Calculated properties

According to r2SCAN, ordered Sr1.5Ca3.5Pt2 (C2/m) has a (ρλ)_max (worst transport axis) of 46.9 ×10⁻¹⁶ Ω m².

At the r²SCAN+rVV10 level, PuAg2NaBr6 (R-3) shows a spacing between the uppermost valence band and the next one of like spin of 0.17 eV and an E_VBM − E_VBM(opposite spin) of 0.77 eV.

At the HSE06 level, PtCeSr2O6 (P21/c) shows a theoretical minimum direct energy gap of 3.31 eV, a theoretical Eg (with SOC) of 3.01 eV and a theoretical Eg^dir (with SOC) of 3.08 eV.

According to HSE06, MoPaK2O6 (I4/mmm) has a theoretical bandgap of 1.52 eV.

According to r²SCAN+rVV10, Ga4Te3 (Pnnm) has a dE_g/dP of -43.9 meV/GPa, a theoretical slope of Eg versus the natural logarithm of volume of 1.42 eV, a theoretical aV (lowest direct gap) of 1.44 eV and a K of 32.4 GPa.

At the r²SCAN+rVV10 shifted to the HSE06 gap level, aluminum monotelluride (P63/mmc) shows a refractive index in the long-wavelength limit of 2.74, a clamped-ion dielectric permittivity ε(∞) of 7.51, a real part of the complex refractive index at 589 nm of 3.03, a birefringence Δn at long wavelengths of 0.175, a birefringence at a wavelength of 589 nm of 0.200 and a direct optical absorption onset E_onset at 1 μm⁻¹ of 2.76 eV.

According to r2SCAN, TaTiLaO6 (Pna21) has an electron m* (∥ c) of 1.1 m₀, a conduction-band effective mass along a of 2.6 m₀ and a conduction-band effective mass along b of 14 m₀.

At the r2SCAN level, AuCaF5 (P-1) (remark: without LO-TO splitting) shows a highest phonon wavenumber at q = 0 (without LO–TO splitting) of 604 1/cm.